## amorphous Al50N50 (at.%)
DFT (r2SCAN) results
remark: a learned potential made the glass
total (electronic + ionic) dielectric constant: 9.81
ion-clamped dielectric constant: 4.37

## amorphous Si64Ge36 oxide
DFT (r2SCAN) results
remark: a learned potential made the glass
total dielectric constant (electronic + ionic): 4.392

## amorphous B50Si50 oxynitride with 45% N
DFT (r2SCAN) results
remark: a learned potential made the glass
total dielectric constant (electronic + ionic): 4.86

## amorphous Si92H8 (2.391 g/cc)
DFT (r2SCAN) results
remark: a learned potential made the glass
total dielectric constant (electronic + ionic): 17.075

## amorphous Sn0.6Al0.26In0.14Ox
DFT (r2SCAN) results
remark: a learned potential made the glass
total dielectric constant (electronic + ionic): 12.982

## amorphous Si52Ge34Al14 oxide
DFT (r2SCAN) results
remark: a learned potential made the glass
total dielectric constant (electronic + ionic): 4.986

## amorphous Hf84Ti10Ta6 oxide
DFT (r2SCAN) results
remark: a learned potential made the glass
total dielectric constant (electronic + ionic): 18.560

## amorphous (SiO2)0.8(CaO)0.2
DFT (r2SCAN) results
remark: a learned potential made the glass
total dielectric constant (electronic + ionic): 5.587